Calculated properties

We ran HSE on Mg on Y's site in Y(BH4)3 [Fm-3c] and found that its (+/-) CTL above the VBM is 3.36 eV and its (+/-) CTL below the CBM is 2.54 eV.
We ran r²SCAN on the (Ga_Hf + Y_Hf) complex in HfZrO4 [Pc] (modeled as an ordered alloy) (remark: the host may rearrange around Ga_Hf–Y_Hf(+1); the host may rearrange around Ga_Hf–Y_Hf(0)) and found that its (+/0) CTL above the VBM is 0.24 eV.
We ran r2SCAN+rVV10 with HSE06 band edges on Al on Zn's site in Cd2ZnTe3 [Cc] and found that its (+/0) CTL above the VBM is 1.75 eV and its (+/0) CTL below the CBM is 0.01 eV.
When K_Ba in BaSc2Te4 [Pnma] is calculated with HSE, the (0/-) CTL above the VBM is 0.02 eV and the (0/-) CTL below the CBM is 1.02 eV.
We ran HSE on Te_Al in amorphous aluminum-oxygen (40 at.% Al and 60 at.% O) (average over sites) (remark: this method failed its lab check; a learned potential made the glass) and found that its (3+/2+) CTL above the VBM is 0.91 eV, its (3+/2+) CTL below the CBM is 4.55 eV, its (2+/+) CTL above the VBM is 0.38 eV, its (2+/+) CTL below the CBM is 5.08 eV, its (+/0) CTL above the VBM is 3.72 eV and its (+/0) CTL below the CBM is 1.75 eV.
When Va_In in InSiO3 [P-31m] is calculated with HSE, the (-/2-) CTL above the VBM is 2.27 eV, the (-/2-) CTL below the CBM is 2.09 eV, the (2-/3-) CTL above the VBM is 3.33 eV and the (2-/3-) CTL below the CBM is 1.02 eV.
When Zr_Tb in CsTbZnSe3 [Cmcm] is calculated with HSE (remark: 4f levels left out), the (+/0) CTL above the VBM is 2.04 eV, the (+/0) CTL below the CBM is 0.95 eV, the (0/-) CTL above the VBM is 2.94 eV and the (0/-) CTL below the CBM is 0.04 eV.
When Va_Zr in cubic BaZrO3 is calculated with HSE, the (0/4-) CTL above the VBM is 1.44 eV and the (0/4-) CTL below the CBM is 3.25 eV.
When Cl_O in Bi4Ge3O12 [I-43d] is calculated with r2SCAN with HSE06 band edges (remark: further charges may be stable), the (+/-) CTL above the VBM is 2.85 eV and the (+/-) CTL below the CBM is 2.11 eV.
We ran r2SCAN with HSE06 band edges on Fe on Sn's site in ZnIn2SnP4 [I-42m] and found that its (0/-) CTL above the VBM is 0.29 eV, its (0/-) CTL below the CBM is 1.17 eV, its (-/2-) CTL above the VBM is 1.40 eV and its (-/2-) CTL below the CBM is 0.06 eV.
We ran r2SCAN with HSE06 band edges on Ca vacancy in K2NiF4-type Ca2SiO4 [I4/mmm] and found that its (-/2-) CTL above the VBM is 1.37 eV and its (-/2-) CTL below the CBM is 4.76 eV.
When Va_Cu in 2H-YCuO2 is calculated with r2SCAN with HSE06 band edges (remark: further charges may be stable), the (0/-) CTL above the VBM is 0.58 eV and the (0/-) CTL below the CBM is 3.37 eV.